Calculated properties

## Li5RuO4 (lithium ruthenium oxide) in C2/m
SevenNet-0 (machine-learned potential) results
unit cell volume: 207.9 Å³
number of formula units Z: 2

## CuAlP2Se6 in P1
r2SCAN+rVV10 results
unit cell volume: 232.3 Å³
number of atoms in the cell: 10

## Sr-Ca-Mg compound SrCa4Mg in P4/mmm
LDA+U results
unit cell volume: 220.8 Å³
number of atoms in the cell: 6

## InGaAs2 (indium gallium arsenide) in P3m1
PET-OMat-S+D3(BJ) (machine-learned potential) results
unit cell volume: 206.2 Å³
number of formula units Z: 2

## Sb5Ga2N7 in R3m
PET-OMat-S (machine-learned potential) results
remark: doubtful: it relaxed to a cell whose proportions differ from the given one's by over 8%
unit cell volume (hexagonal axes, 42 atoms): 830.8 Å³

## Ti2Pd2LiAg in Amm2
r2SCAN results
unit cell volume: 186.4 Å³
number of formula units Z: 2

## Ir-Rh compound IrRh8 in I4/mmm
PET-OMAD-S (machine-learned potential) results
unit cell volume (18 atoms): 243.9 Å³
volume per atom: 13.55 Å³

## Hf-Pt-In compound HfPt2In in P4/mmm
PBEsol results
unit cell volume: 71.89 Å³
number of formula units Z: 1

## Cd4SnS4Te in R3m
HSE06 results
unit cell volume (hexagonal axes): 675.0 Å³
number of atoms in the cell: 30
volume per atom: 22.50 Å³

## SrCaSn2O6 (strontium calcium tin oxide) in Imm2
SevenNet-l3i5 (machine-learned potential) results
unit cell volume (20 atoms): 268.1 Å³

## CsO3Br in R3m
LDA results
unit cell volume (hexagonal axes, 15 atoms): 255.0 Å³
volume per atom: 17.00 Å³

## Cd3SeTe2 in I-4m2
r2SCAN results
unit cell volume: 396.2 Å³
number of atoms in the cell: 12

## TiCu2Si2 (titanium copper silicide) in I4/mmm
r2SCAN results
unit cell volume: 134.3 Å³
number of formula units Z: 2

## Mg-Sc-Co-Ni compound Mg4Sc4CoNi in Cmmm
HSE06 results
unit cell volume (Z = 2): 411.5 Å³
volume per atom: 20.58 Å³

## Ti-Li-Al compound TiLi2Al in Fm-3m
r2SCAN results
unit cell volume (16 atoms): 235.9 Å³
volume per atom: 14.74 Å³

## CaYAsS in R3m
r2SCAN results
unit cell volume (hexagonal axes, Z = 3): 291.1 Å³
volume per atom: 24.26 Å³

## Cd4BeS5 (cadmium beryllium sulfide) in I-4
r2SCAN results
unit cell volume (Z = 2): 452.4 Å³

## Mo-Ru compound MoRu8 in I4/mmm
r2SCAN results
unit cell volume: 249.1 Å³
number of atoms in the cell: 18

## NbMoGe (niobium molybdenum germanide) in Pnma
r2SCAN results
unit cell volume: 193.8 Å³
number of formula units Z: 4
volume per atom: 16.15 Å³

## Cs2NiF5 (cesium nickel fluoride) in P4/mmm
PBEsol results
unit cell volume: 163.0 Å³
number of atoms in the cell: 8

## Rb2Sn2SbBi in P3m1
HSE06 results
unit cell volume: 240.8 Å³
number of formula units Z: 1

## In4NPSbAs in I-4
r2SCAN results
unit cell volume (Z = 2): 403.6 Å³

## Sr4BiTeSBr in I-4m2
r2SCAN+SOC results
unit cell volume: 556.3 Å³
number of formula units Z: 2

## BiSbSeTe2 in R3m
LDA results
unit cell volume (hexagonal axes): 456.3 Å³
number of atoms in the cell: 15
volume per atom: 30.42 Å³

## K3OBr in Pm-3m
r2SCAN results
unit cell volume: 139.8 Å³
number of formula units Z: 1
volume per atom: 27.96 Å³

## Na24Er7InBr48 (sodium erbium indium bromide) in P-1
r2SCAN+rVV10 results
unit cell volume: 2258 Å³
number of formula units Z: 1
volume per atom: 28.22 Å³

## Ca-Cu-Zn compound CaCu3Zn2 in Cmmm
WC results
unit cell volume (12 atoms): 184.4 Å³
volume per atom: 15.36 Å³

## Si2H8N2 in P21/c
MACE-MPA-0+D3(BJ) (machine-learned potential) results
unit cell volume (Z = 2): 252.9 Å³
volume per atom: 10.54 Å³

## La-Y-Ga compound La4YGa5 in P4/mmm
r2SCAN results
unit cell volume (Z = 1): 259.5 Å³

## CsCl-type LaZn in Pm-3m
r2SCAN+SOC results
unit cell volume: 52.94 Å³
number of formula units Z: 1

## CaZnGa2Al in I-4m2
BEEF-vdW results
unit cell volume: 200.1 Å³
number of atoms in the cell: 10
volume per atom: 20.01 Å³

## Na3CrO4 (sodium chromium oxide) in I-42m
r2SCAN results
unit cell volume: 232.8 Å³
number of atoms in the cell: 16
volume per atom: 14.55 Å³